{"compound": "Mo2 S1 Se2 Te1", "space_group": "P3m1", "method": "PET-MAD-S 1.6+D3(BJ) (machine-learned potential)", "conventional cell volume [Å³]": 126.1, "number of atoms in the cell": 6}
{"compound": "Bi1 Cd1 Cl6 Fr1", "space_group": "P312", "method": "r2SCAN+rVV10", "unit-cell volume (9 atoms) [Å³]": 325.5}
{"compound": "Hg4 S3 Se5 Zn4", "space_group": "P1", "method": "Stillinger-Weber (force field)", "volume of the conventional unit cell [Å³]": 387.8, "number of formula units Z": 1}
{"compound": "Al1 O6 Sc1 Zn3", "space_group": "R3m", "method": "PET-OMat-S (machine-learned potential)", "cell volume V (hexagonal axes) [Å³]": 382.7, "number of formula units Z": 3}